Calculated properties

Compound  Symmetry  Theory  Remark  Result
B2 CoGa  Pm-3m, no. 221  SG4  -  unit cell volume (2 atoms) 22.95 Å³; volume per atom 11.48 Å³
Li3AlGa2O6  P-31m  HISS  -  unit cell volume 103.3 Å³; number of atoms in the cell 12
CrCl3  C2/m  PBE+D3  D3 may have made this false  unit cell volume (Z = 4) 354.4 Å³
PdNiSi  P4/nmm, no. 129  PET-OMat-S (machine-learned potential)  -  unit cell volume 77.07 Å³; number of atoms in the cell 6
KPbBi  P63mc, no. 186  r2SCAN  -  unit cell volume 240.7 Å³; number of atoms in the cell 6
In2TeSe  P-3m1, no. 164  rev-vdW-DF2  -  unit cell volume 265.3 Å³; number of formula units Z 2
4H-CdI2  -  PET-OMat-S+D3(BJ) (machine-learned potential)  -  unit cell volume 214.4 Å³; number of atoms in the cell 6
Cu3Ag3Sn2  P4mm, no. 99  MACE-MPA-0 (machine-learned potential)  -  unit cell volume (Z = 1) 137.6 Å³; volume per atom 17.20 Å³
CaB3C3  R3m, no. 160  PBEsol  -  unit cell volume (hexagonal axes, 21 atoms) 208.2 Å³
Dy2HfO5  Cmcm  r2SCAN  -  unit cell volume 495.0 Å³; number of formula units Z 4
cubic KCdF3  Pm-3m  SevenNet-0 (machine-learned potential)  -  unit cell volume (5 atoms) 89.60 Å³
LaThW2B8  Amm2, no. 38  r2SCAN+D3(BJ)-ATM+SOC  -  unit cell volume (Z = 2) 273.0 Å³
Ge2Te3  P-31m  r2SCAN+rVV10  -  unit cell volume (Z = 2) 294.9 Å³
LuTiFe11C  Imm2, no. 44  PBE  -  unit cell volume 344.1 Å³; number of formula units Z 2
YNi6Si6  P4/nbm, no. 125  r2SCAN  -  unit cell volume (52 atoms) 673.4 Å³; volume per atom 12.95 Å³
LiScAuTl  F-43m, no. 216  LDA  -  unit cell volume 279.1 Å³; number of formula units Z 4
Rb2LiCoH6  P-3m1, no. 164  r2SCAN  -  unit cell volume 138.9 Å³; number of formula units Z 1; volume per atom 13.89 Å³
Rh2Cu2Zn3  R-3m  MACE-MPA-0 (machine-learned potential)  -  unit cell volume (hexagonal axes, 21 atoms) 283.5 Å³
ScWO4  Cmmm, no. 65  r2SCAN+U  -  unit cell volume 140.4 Å³; number of atoms in the cell 12; volume per atom 11.70 Å³
ordered ScRh2In0.5Al0.5  P4/mmm, no. 123  r2SCAN  -  unit cell volume (8 atoms) 124.5 Å³; volume per atom 15.56 Å³
NaVF3  Fddd, no. 70  r2SCAN+rVV10  -  unit cell volume (Z = 16) 1097 Å³
ScRuB2  Pnma, no. 62  r2SCAN  -  unit cell volume (16 atoms) 179.0 Å³; volume per atom 11.19 Å³
K4Zn4BiP3  Pmm2, no. 25  r2SCAN  -  unit cell volume (Z = 1) 318.6 Å³
CsCl-type LuPd  Pm-3m  vdW-DF-cx  -  unit cell volume (2 atoms) 39.08 Å³